First-principles data

compound, symmetry, system, theory, remark, result
Y6GaSe2S3, C2/m, -, r²SCAN, -, ΔHf -1.96 eV per atom
Ag5MgSbO6, P-31c, -, r²SCAN, -, electronic dielectric constant 6.65; ionic dielectric constant ε_ion 5.34; refraction index 2.58; birefringence 0.015; optical reflectivity at photon energies below Eg 0.195; electronic polarisability 27.0 Å³ per formula unit
MgRuAs, P4/nmm, -, MACE-MPA-0 (machine-learned potential), -, lowest Γ-point phonon frequency excluding acoustic modes (imaginary reported as negative) 116.2 1/cm
barium gallate, Cmc21, -, r²SCAN, -, effective mass of electrons 0.38 mₑ
Mg3ZnSe4, P-43m, -, HSE06, -, density ρ 3.701 g/cc; average nearest-neighbor distance ⟨dNN⟩ 2.520 Å; a-axis length 5.884 Å; mean Se–neighbor distance (4 nearest neighbors) 2.548 Å
TiCrP, P-62m, -, r²SCAN, -, ΔHf -0.94 eV per atom
Ag2O3, Fdd2, -, r²SCAN, signs depend on the cell's orientation, purely electronic Pockels coefficient r33 -5.56 pm/V; purely electronic Pockels coefficient r51 -2.78 pm/V; purely electronic Pockels coefficient r42 1.44 pm/V; purely electronic Pockels coefficient r23 1.00 pm/V; purely electronic Pockels coefficient r13 -1.73 pm/V
C13H13N5S, P-1, -, HSE06, -, calculated energy gap 3.60 eV
AuSbSe, Cm, -, r2SCAN+rVV10, -, bulk elastic modulus 39 GPa
FeOF3, P-1, -, r2SCAN+U+rVV10, -, DOS effective mass md* of the conduction band 31 mₑ; effective density of states for electrons at room temperature 4.4e+21 per cm³; energy distance to the next-lowest conduction band with the same spin orientation 0.00 eV; hole DOS effective mass 44 mₑ; effective density of states for holes at room temperature 7.4e+21 per cm³; VB1–VB2 splitting in the spin channel of the VBM 0.02 eV
Na2UV2O6, C2/m, -, r2SCAN+U shifted to the HSE06 gap, -, calculated onset–gap separation (E_onset − E_gap) 0.06 eV; energy at which direct absorption first reaches 10 per micrometre 1.03 eV; ideal PCE at 0.5 μm absorber thickness (direct transitions only) 27.7 %
Ag2CdSnTe4, I-42m, -, r2SCAN+rVV10, without LO-TO splitting, top zone-centre optical mode 186 1/cm
C7H4FeN3O2S2, P-1, -, r2SCAN+rVV10, -, energy above hull (E_hull) 427 meV/atom; atomisation energy per atom 5.00 eV per atom; density ρ 1.99 g/cc
GaAl2As3, Immm, -, HSE06, -, lowest Γ-point phonon frequency excluding acoustic modes (imaginary reported as negative) 46.50 1/cm
Ag2InGaO4, P-3m1, "(10-10) facet, top layer AgO2, then InGa", r²SCAN, -, vertical relaxation of surface silver (negative towards the centre of the slab) -0.09 Å
calcium magnesium silicide, F-43m, -, r²SCAN, -, direction-averaged hole mass mh (harmonic mean) 1.054 mₑ
BaLu2O4, Fd-3m, -, r²SCAN, -, root-mean-square displacement of Ba along one axis at 298 K 0.084 Å; root-mean-square displacement of Lu along one axis at 298 K 0.073 Å; root-mean-square displacement of O along one axis at 298 K 0.087 Å
Sr2SnSbAs, P21/m, -, r2SCAN+rVV10, -, pressure coefficient of the band gap dE_g/dP 57.6 meV/GPa; calculated band gap volume deformation potential -1.95 eV; calculated direct-gap volume deformation potential aV -2.10 eV; bulk modulus 33.8 GPa
RbCO2N5, Cc, -, r²SCAN, -, average QTAIM charge of Rb 0.91 e; average QTAIM charge of C 1.43 e; average QTAIM charge of O -0.50 e; average QTAIM charge of N -0.27 e
Sb2AsSe2, C2/m, electrons, HSE06 + spin-orbit coupling, -, Seebeck coefficient at 600 K and a carrier concentration of 1e+18 cm⁻³ -234 μV K⁻¹; Seebeck coefficient at 600 K and a carrier concentration of 1e+19 cm⁻³ -279 μV K⁻¹; Seebeck coefficient at 600 K and a carrier concentration of 1e+20 cm⁻³ -132 μV K⁻¹; Seebeck coefficient at 600 K and a carrier concentration of 1e+21 cm⁻³ -48 μV K⁻¹
Sr2Ir12Si7, P-6, -, r²SCAN, -, number of electrons in occupied 5d states per Ir atom 8.1; occupied Ir 5d band centre relative to EF -3.29 eV; number of electrons in occupied 3p states per Si atom 2.8; occupied Si 3p band centre relative to EF -4.74 eV
KLYF, P21/c, "antisite yttrium on the lithium sublattice, in the growth that favours it most", r2SCAN with HSE06 band edges, -, defect formation energy E^f for a mid-gap Fermi level -2.55 eV
MgZr3Pd12, P4/mmm, -, r²SCAN, -, reflectance at 450 nm 64 %; reflectance at 550 nm 64 %; reflectance at 633 nm 61 %; reflectance at 650 nm 60 %
Co4B2S6O25, P-1, -, r2SCAN+U, -, energy above hull (E_hull) 0.0 meV/atom; density ρ 3.36 g/cc
CoGaCrO4, P4122, -, r2SCAN+U shifted to the HSE06 gap, -, energy at which direct absorption first reaches 1 per micrometre 4.22 eV; calculated onset–gap separation (E_onset − E_gap) 0.28 eV; energy at which direct absorption first reaches 10 per micrometre 4.44 eV; optical absorption coefficient for vertical transitions at a wavelength of 589 nm 0.00 per μm; ideal PCE at 0.5 μm absorber thickness (direct transitions only) 0.0 %
Ti2CoGe2, C2/m, -, r²SCAN, -, reflectance at 450 nm 47 %; reflectance at 550 nm 51 %; reflectance at 633 nm 53 %; reflectance at 650 nm 54 %
Sn6As2Te3S, C2/m, -, r2SCAN+rVV10, -, electronic density of states N(EF) with SO coupling 0.42 per eV per atom
Sc5MnPd4, P4/mmm, -, PBEsol, -, cell volume per atom 17.0 Å^3/atom
BiHf5Si5BO24, Imm2, (100) surface, r2SCAN+rVV10, -, VBM depth below vacuum (semi-local functional) 7.81 eV; surface electron affinity at the semilocal level 6.38 eV
Ba8RhPt2Zn, P2/m, -, r²SCAN, -, Vzz(Rh) -1.27 ×10²¹ V/m²
Na2Li2RuO4, C2/m, -, r²SCAN, not the ground state, largest atomic spin magnetic moment 1.270 Bohr magnetons
LaAu2ZnSi, I-4m2, -, r²SCAN, -, DOS at EF 0.39 per eV per atom